Calculated properties

When MgSc2Se4 (P-42m) is calculated with MS-B86bl (remark: doubtful), the reciprocal of the direction-averaged inverse hole effective mass is 2.355 m₀.

We ran PBEsol on TlHBr (Immm) (remark: doubtful) and found that its reciprocal of the direction-averaged inverse hole effective mass is 0.529 m₀.

When orthorhombic germanium(IV) oxide (Pbca) is calculated with LDA, the reciprocal of the direction-averaged inverse hole effective mass is 4.445 m₀.

We ran r2SCAN on triclinic ZnLi$_{2}$Br$_{2}$I$_{2}$ (P1) and found that its reciprocal of the direction-averaged inverse hole effective mass is 1.204 m₀.

When monoclinic SnAl$_{2}$ZnN$_{4}$ (Pm) is calculated with PBEsol, the reciprocal of the direction-averaged inverse hole effective mass is 0.494 m₀, the modulus of rigidity (Hill average) is 86.15 GPa, the VRH-averaged elastic modulus E is 221.4 GPa, the polycrystalline Poisson's ratio ν (Hill average) is 0.285 and the polycrystalline longitudinal sound velocity is 7.472 km s⁻¹.

We ran r2SCAN on NaAlTe2 (I-42d) and found that its reciprocal of the direction-averaged inverse hole effective mass is 0.515 m₀, its modulus of rigidity (Hill average) is 7.91 GPa, its VRH-averaged elastic modulus E is 21.39 GPa, its single-crystal elastic constant C11 is 49.04 GPa and its single-crystal elastic constant C12 is 20.10 GPa.

When tetragonal SrNa$_{2}$AsF (P4/mmm) is calculated with PBEsol (remark: doubtful: two programs disagree under PBEsol), the reciprocal of the direction-averaged inverse hole effective mass is 0.315 m₀.

When monoclinic NbTaCaO$_{6}$ (Cm) is calculated with PBEsol (remark: doubtful), the reciprocal of the direction-averaged inverse hole effective mass is 1.397 m₀.

When monoclinic BrN3Pb (P21/m) is calculated with HSE06, the reciprocal of the direction-averaged inverse hole effective mass is 1.303 m₀.

When CO2-III (Cmce) (at 8 GPa) is calculated with LDA, the reciprocal of the direction-averaged inverse hole effective mass is 1.776 m₀.

We ran r2SCAN+D3(BJ) on monoclinic Hf$_{4}$Se$_{7}$S (Pm) and found that its reciprocal of the direction-averaged inverse hole effective mass is 0.288 m₀, its modulus of rigidity (Hill average) is 20.82 GPa, its VRH-averaged elastic modulus E is 51.95 GPa, its alloy formation enthalpy from the R$\bar{3}$m parent compounds HfS$_{2}$ and HfSe$_{2}$ is 1.439 meV/atom and its polycrystalline Poisson's ratio ν (Hill average) is 0.247.

We ran r2SCAN on trigonal Ba$_{5}$Sb$_{4}$O$_{15}$ (P$\bar{3}$m1) (remark: doubtful: the gap is so narrow that the bands may be inverted) and found that its reciprocal of the direction-averaged inverse hole effective mass is 1.453 m₀.

When orthorhombic SnBa$_{2}$OS$_{3}$ (Immm) is calculated with r2SCAN (remark: doubtful), the reciprocal of the direction-averaged inverse hole effective mass is 0.748 m₀.

We ran PBEsol on Sc2Sn2O7 (Fd-3m) and found that its reciprocal of the direction-averaged inverse hole effective mass is 1.010 m₀.

When MgCdZn2O4 (R3m) (+3% biaxial strain in the (11-20) plane) is calculated with r2SCAN, the reciprocal of the direction-averaged inverse hole effective mass is 0.693 m₀, the E(ε) − E(0) is 15.22 meV/atom and the average in-plane stress (tensile positive) is 6.405 GPa.

We ran optB88-vdW on tetragonal tungstia (P$\bar{4}$2$_{1}$m) (remark: doubtful) and found that its reciprocal of the direction-averaged inverse hole effective mass is 1.681 m₀.

When monoclinic GaAl$_{3}$As$_{2}$BiSb (Cm) is calculated with r2SCAN, the reciprocal of the direction-averaged inverse hole effective mass is 0.141 m₀, the maximum zone-centre phonon frequency ω$_{max}$ of the modelled cell is 352.6 cm-1 and the alloy formation enthalpy from the Cm parent compounds GaAl$_{3}$As$_{2}$Sb$_{2}$ and GaAl$_{3}$As$_{2}$Bi$_{2}$ is 2.258 meV/atom.

We ran optB86b-vdW on orthorhombic TaYN$_{2}$O (Ima2) and found that its reciprocal of the direction-averaged inverse hole effective mass is 1.615 m₀.

When cubic AlFeNbMg (F$\bar{4}$3m) (same cell size and shape as MgNbRuAl) is calculated with LDA (remark: doubtful), the reciprocal of the direction-averaged inverse hole effective mass is 0.930 m₀.

When rhombohedral AgNaF$_{2}$ (R$\bar{3}$m) is calculated with PBEsol (remark: doubtful), the reciprocal of the direction-averaged inverse hole effective mass is 1.360 m₀.

When tetragonal Al$_{2}$Ge$_{2}$O$_{7}$ (P4$_{3}$2$_{1}$2) is calculated with r2SCAN (remark: doubtful), the reciprocal of the direction-averaged inverse hole effective mass is 1.847 m₀.

When rhombohedral FeRbF$_{6}$ (R$\bar{3}$m) is calculated with r2SCAN, the reciprocal of the direction-averaged inverse hole effective mass is 4.104 m₀, the modulus of rigidity (Hill average) is 7.71 GPa, the VRH-averaged elastic modulus E is 20.63 GPa, the single-crystal elastic constant C11 is 42.64 GPa, the single-crystal elastic constant C12 is 16.49 GPa and the single-crystal elastic constant C13 is 6.47 GPa.

We ran r2SCAN+D3(BJ) on C5H5BrIN (P21/m) (remark: doubtful) and found that its reciprocal of the direction-averaged inverse hole effective mass is 4.510 m₀.

When ScSb3Se4Te2 (Cm) (-3% uniaxial strain along [010], other dimensions held) is calculated with r2SCAN+rVV10, the reciprocal of the direction-averaged inverse hole effective mass is 0.468 m₀.